Simulation summary

Within r²SCAN+rVV10, C11H19NO4 in No. 1 is found to have an elastic constant C44 of 8.7 GPa, an elastic constant C55 of 9.3 GPa, an elastic constant C66 of 14.0 GPa, an elastic constant C14 of -0.8 GPa, an elastic constant C15 of -1.0 GPa and an elastic constant C16 of 9.9 GPa. Within r²SCAN+rVV10, SiBr4 in P21/c is found to have an elastic constant C46 of -0.5 GPa. SnPtSe in No. 29 was studied in r2SCAN, where its elastic constant C44 equals 52.0 GPa, its elastic constant C55 equals 53.4 GPa and its elastic constant C66 equals 52.5 GPa. C5H5BrCuN3O2 in No. 14 was studied in r²SCAN+rVV10, where its elastic constant C44 equals 9.7 GPa, its elastic constant C55 equals 6.5 GPa, its elastic constant C66 equals 2.3 GPa, its elastic constant C15 equals 0.4 GPa, its elastic constant C25 equals -1.4 GPa and its elastic constant C35 equals 8.4 GPa. Within r2SCAN, RuSeS in Pmn21 is found to have an elastic constant C44 of 120 GPa, an elastic constant C55 of 72.9 GPa and an elastic constant C66 of 124 GPa. SnRh8Sb2 in No. 71 was studied in r2SCAN, where its elastic constant C11 equals 266 GPa, its elastic constant C12 equals 175 GPa, its elastic constant C13 equals 146 GPa, its elastic constant C22 equals 248 GPa, its elastic constant C23 equals 173 GPa and its elastic constant C33 equals 272 GPa. Within r²SCAN+U, Fe2Na4O5 in No. 14 is found to have an elastic constant C46 of -8.6 GPa. Ga3Sr4Si in No. 25 was studied in r2SCAN, where its elastic constant C44 equals 23.8 GPa, its elastic constant C55 equals 23.9 GPa and its elastic constant C66 equals 31.8 GPa.